Task: estimate the r2SCAN+rVV10 result for InAgCl4 in P-42c.
Answer: avg. Bader vol. (Ag) 23.9 Å³, avg. Bader vol. (In) 17.4 Å³ and avg. Bader vol. (Cl) 32.5 Å³

Task: estimate the r2SCAN meta-GGA result for AgPd2Y in Fm-3m.
Answer: optical dielectric constant (real part, 633 nm) -0.65 and ε″(633 nm) 7.1

Q: What does r2SCAN meta-GGA give for ZrNiCuAl in P63mc?
A: The ρ(300 K) is 46 μΩ-cm.

Q: What does r2SCAN+rVV10 give for ZnPtF6 (11-20) with a LaCuOS (001) overlayer?
A: The shortest distance across the interface is 1.98 angstrom.

Q: What does r2SCAN meta-GGA give for GaCu3Ba in Imma?
A: The atomic volume is 20 Å³/atom.

Task: estimate the HSE06 hybrid DFT result for ScBi2SbS6 in P1 (+2.4% uniaxial strain along [001]).
Answer: theoretical VBM–CBM gap 2.4 eV

Task: estimate the r2SCAN+rVV10 result for a-Hf18.4Zr11.2Al4.4O65.9 (remark: a learned potential made the glass).
Answer: ε∞ 4.36 and εs 20.5

Q: What does r2SCAN+U give for SnMnCaO4 in Imma (at 300 K)?
A: The κ_lat is 6.9 W/m·K, the isotopically pure lattice thermal conductivity is 6.9 W/m·K, the lattice thermal conductivity κL for 100 nm grains is 4.6 W/m·K, the thermal diffusivity due to phonons is 2.8 mm²/s, the constant-volume heat capacity is 2.43 MJ/(m³ K) and the heat-capacity-weighted mean anharmonic linewidth relative to frequency (%) is 2.5.

Q: What does r2SCAN+rVV10 give for BiBaNa2H in P4/mmm?
A: The distance to the convex hull is 67 meV atom⁻¹, the cohesion energy is 2.51 eV per atom, the ρ_calc is 4.79 g/cm3 and the formation energy E_f calculated with spin–orbit coupling (SOC) is -0.627 eV per atom.

Q: What does HSE06 with spin–orbit coupling give for Zn2TeSe in P3m1?
A: The σ/τ (undoped, 600 K) is 2e-05 ×10¹⁸ per Ω m s and the σ/τ (undoped, 900 K) is 0.0019 ×10¹⁸ per Ω m s.

Q: What does r2SCAN meta-GGA give for orthorhombic CoTe2 in Pnnm?
A: The formation energy per atom is -0.2 eV per atom.
When it is measured, the formation enthalpy is -19.5 kcal/mol, or -0.282 eV/atom (measured at 603-723 K, corrected to 298 K with estimated heat capacity change, emf cell).

Q: What does r2SCAN meta-GGA give for Ti3ZrSb4 in R3?
A: The Zr-site Vzz is 2.39 ×10²¹ V/m², the electric field gradient asymmetry η at the zirconium nucleus is 0.00, the Zr quadrupolar coupling magnitude is 10.2 MHz, the position of the highest-frequency peak in the zirconium NQR spectrum is 3.05 MHz, the Ti-site Vzz is 1.50 ×10²¹ V/m² and the electric field gradient asymmetry η at the titanium nucleus is 0.38.

Q: What does r2SCAN meta-GGA give for AlPd5Ti4 in Pmmm?
A: The incompressibility is 164 GPa.

Task: estimate the r2SCAN meta-GGA result for Zn4Cu4Ca3 in I-43m.
Answer: avg. Bader charge (Ca) 1.37 e, avg. Bader charge (Cu) -0.54 e and avg. Bader charge (Zn) -0.49 e

Task: estimate the r2SCAN meta-GGA result for the (10-12) surface of O1-TiLiS2 (S-terminated, with LiTi beneath).
Answer: surface energy 0.5 J m⁻²

Q: What does HSE06 with spin–orbit coupling give for conduction-band electrons in K2Se2O7 in C2/c?
A: The max. power factor/τ (T = 300 K) is 3.4 ×10¹⁰ W/(m K² s), the max. power factor/τ (T = 600 K) is 9.1 ×10¹⁰ W/(m K² s) and the max. power factor/τ (T = 900 K) is 15 ×10¹⁰ W/(m K² s).

Task: estimate the r2SCAN meta-GGA result for Mg4IrAg2 in R-3m.
Answer: minimum magnesium–silver bond distance d_min 2.69 angstrom and minimum magnesium–iridium bond distance d_min 2.76 angstrom

Task: estimate the r2SCAN+rVV10 with HSE06 band edges result for Fm-3m Rh(100) on F-43m InP(100) (remark: this method failed a lab check: a barrier's change between two metals on one substrate).
Answer: electron barrier height 0.322 eV and hole barrier height 1.06 eV
Experiment gives Rh on InP a Schottky barrier for holes of 0.31 eV (in air).

Task: estimate the r2SCAN+U result for SnCrEu2O6 in Fm-3m.
Answer: theoretical Eg (with SOC) 0.00 eV

Task: estimate the r2SCAN meta-GGA result for the 193Ir Mössbauer spectrum of IrPdPt6 in P4/mmm.
Answer: Ir isomer shift δ (vs. Ir metal) -0.71 mm/s

Task: estimate the rVV10 result for CuSeO3 in P-1 (at 8 GPa) (remark: not the ground state).
Answer: lowest optical-branch frequency at the BZ center (negative for an imaginary mode) 63.91 cm^-1

Task: estimate the GGA-PBEsol result for ZnPb2SSe2 in P3m1 (remark: doubtful).
Answer: average ε∞ 8.582 and long-wavelength index of refraction (isotropic average) 2.929

Task: estimate the r2SCAN with spin–orbit coupling result for LiNb3O8 in Cmcm.
Answer: spin splitting of the valence band 0.00 meV, valence-band linear Rashba/Dresselhaus spin-splitting coefficient 0.00 eV Å, conduction-band spin splitting 0.00 meV and spin-splitting coefficient α for conduction electrons 0.00 eV Å

Task: estimate the r2SCAN meta-GGA result for Al5Sc4La in P4/mmm.
Answer: interband contribution to ε2 at 0.5 eV 28, interband contribution to ε2 at 0.75 eV 32, interband contribution to ε2 at 1 eV 33, interband contribution to ε2 at 1.25 eV 34, interband contribution to ε2 at 1.5 eV 33 and interband contribution to ε2 at 2 eV 26